First-principles data

With r2SCAN+rVV10, we obtain for MgAl3NO2F12 [R-3m] a cell volume V (hexagonal axes, Z = 3) of 719.3 Å³ and a volume per atom of 12.62 Å³.
With RPBE+SOC, we obtain for Al3Ag [P4/mmm] a unit cell volume (Z = 1) of 68.56 Å³.
With r2SCAN+U+rVV10, we obtain for Ag2VO(SO4)2 [Cc] a unit-cell volume (Z = 4) of 704.5 Å³ and a volume per atom of 12.58 Å³.
With r²SCAN, we obtain for Zn2Si2SbP3 [C2] a volume of the conventional unit cell of 332.3 Å³, a number of atoms in the cell of 16 and a volume per atom of 20.77 Å³.
With rigid-ion Morse (force field), we obtain for ZrTi3O8 [Pmmm] a conventional cell volume (12 atoms) of 133.1 Å³ and a volume per atom of 11.09 Å³.
With r2SCAN+rVV10, we obtain for K2CuSb [Cmcm] a cell volume V of 506.6 Å³ and a number of atoms in the cell of 16.
Calculations on Cd4Ti4B7 [P-3m1] with r²SCAN yield a unit cell volume (30 atoms) of 367.2 Å³.
Calculations on Be2Si3CN4 [P-4m2] with HSE yield a unit cell volume (20 atoms) of 172.4 Å³ and a volume per atom of 8.620 Å³.
Calculations on Mo2Cr4W [R-3m] with r²SCAN yield a volume of the conventional unit cell (hexagonal axes) of 279.1 Å³ and a number of formula units Z of 3.
With r²SCAN, we obtain for CaMg3S4 [I-42m] a conventional cell volume (Z = 2) of 393.1 Å³ and a volume per atom of 24.57 Å³.
With BEEF-vdW, we obtain for BeO [P42/mnm] a volume of the conventional unit cell of 58.88 Å³ and a number of atoms in the cell of 8.
With HSE06+D3, we obtain for MgLi3Cs4SbTe3 [P2_1/m] a unit cell volume (24 atoms) of 779.8 Å³.